Ta7Ni (No. 229) by MACE-MPA-0 (machine-learned potential) → unit cell volume 277.4 Å³, number of atoms in the cell 16
K2RbBi (No. 225) by PBE+D3 → volume of the unit cell (16 atoms) 661.1 Å³
ScAlF6 (No. 225) by PET-MAD-S 1.6 (machine-learned potential) → unit cell volume 445.9 Å³, number of formula units Z 4
LaVTe4 (P2/m) by PBE+D3(BJ) → unit cell volume (6 atoms) 183.2 Å³, volume per atom 30.54 Å³
PdGeO4 (No. 12) by r2SCAN+rVV10 → unit-cell volume (Z = 2) 132.4 Å³
magnesium metagermanate ilmenite by hybrid DFT (HSE06) → cell volume (hexagonal axes, Z = 6) 290.1 Å³, volume per atom 9.671 Å³
Y4PSe2O (No. 10) by DFT (PBEsol) → cell volume 163.2 Å³, number of formula units Z 1
TiSiC2 (No. 26) by PET-MAD-S 1.6 (machine-learned potential) → cell volume (Z = 2) 90.06 Å³
ordered CdS0.5Se0.5 (No. 186) by DFT (r2SCAN) → volume of the unit cell 216.6 Å³, number of atoms in the cell 8, volume per atom 27.08 Å³
CaOF (No. 12) by DFT-LDA → conventional cell volume 147.5 Å³, number of atoms in the cell 12
Sr3Al5P (Imm2) by DFT (r2SCAN) → cell volume V 907.9 Å³, number of atoms in the cell 36
In2Al3As2Sb3 (R3m) by DFT (r2SCAN) → cell volume V (hexagonal axes, 30 atoms) 871.2 Å³
In2Ga3Sn2 (No. 2) by DFT (r2SCAN) → volume of the conventional unit cell 170.7 Å³, number of atoms in the cell 7
Ge3SeTe2 (P-3m1) by DFT (PBEsol) → cell volume V (6 atoms) 145.4 Å³
Na2YAuO3 (P4/mmm) by r2SCAN+rVV10 → volume of the unit cell 95.20 Å³, number of atoms in the cell 7
grumiplucite (HgBi2S4) by MACE-MPA-0 (machine-learned potential) → unit cell volume 758.7 Å³, number of formula units Z 4
Sn8Si7C (R3m) by DFT (PBEsol) → conventional cell volume (hexagonal axes) 1225 Å³, number of atoms in the cell 48
Al2PAs (No. 156) by GFN1-xTB (tight binding) → cell volume V 85.79 Å³, number of formula units Z 1
K2Mn4S5 (No. 12) by DFT (r2SCAN) → unit cell volume (Z = 2) 559.7 Å³
Ba2Pt6ZnB (No. 166) by DFT (r2SCAN) → cell volume (hexagonal axes) 584.4 Å³, number of atoms in the cell 30, volume per atom 19.48 Å³
HoFe4Ni5Si4 (No. 140) by DFT (PBE) → unit-cell volume (Z = 4) 691.0 Å³, volume per atom 12.34 Å³
Ag3RhCl6 (No. 14) by DFT (r2SCAN) → conventional cell volume 425.8 Å³, number of atoms in the cell 20
PbCo2ZrO6 (No. 123) by SevenNet-0 (machine-learned potential) → unit-cell volume (10 atoms) 108.1 Å³
ordered CdSe0.25S0.75 (No. 8) by DFT (PBEsol) → unit cell volume 410.3 Å³, number of atoms in the cell 16
NaGaS2 (No. 122) by PW91 → unit-cell volume 377.8 Å³, number of formula units Z 4
CuAsO4 (No. 15) by r2SCAN+rVV10 → cell volume 311.8 Å³, number of formula units Z 4
NbV2C (No. 63) by DFT (r2SCAN) → unit cell volume 189.5 Å³, number of formula units Z 4, volume per atom 11.84 Å³
ordered In0.5Ga0.5P0.75Sb0.25 (No. 38) by vdW-DF-cx → volume of the conventional unit cell (16 atoms) 408.1 Å³
BaPdGa (No. 14) by SevenNet-0 (machine-learned potential) → cell volume V 333.8 Å³, number of formula units Z 4, volume per atom 27.82 Å³
Ni2Au2Se5 (No. 10) by r2SCAN+rVV10 → unit cell volume (Z = 2) 389.7 Å³
KEuBr3 (No. 148) by r2SCAN+rVV10 → unit cell volume (hexagonal axes) 1125 Å³, number of atoms in the cell 30
Mg2Ru2P (No. 127) by HSEsol → unit-cell volume 151.5 Å³, number of formula units Z 2